Calculated properties

r²SCAN+rVV10 with HSE06 band edges predicts that Nd on Ba's site in Ba2AsSe3Br [Pnma] (site 4c at 0.16 0.25 0.69, in the growth that favours it most) (remark: further charges may be stable) has a formation energy with Fermi level in mid gap of 0.97 eV.

r²SCAN+rVV10 with HSE06 band edges predicts that F vacancy in TiF4 [Pnma] (site 4c at 0.3 0.25 0.42, in the growth that favours it most) (remark: further charges may be stable) has a formation energy with Fermi level in mid gap of -1.02 eV.

r²SCAN+rVV10 with HSE06 band edges predicts that an Er dopant on an In site in Ba<sub>3</sub>In<sub>2</sub>P<sub>4</sub> [C2/c, #15] (in the growth that favours it most) has a formation energy with Fermi level in mid gap of 0.77 eV.

r²SCAN+rVV10 with HSE06 band edges gives a F dopant on a S site in Rb<sub>2</sub>AgNbS<sub>4</sub> [Fddd, #70] (in the growth that favours it most) a formation energy with Fermi level in mid gap of 1.70 eV.